Simulation summary

formula, space group, functional, shortest center-to-vertex distance in the C coordination polyhedron [Å], largest C–ligand distance in the first coordination shell [Å]
C₅FeSe₅, C2/c, r2SCAN+rVV10, 1.681, 1.787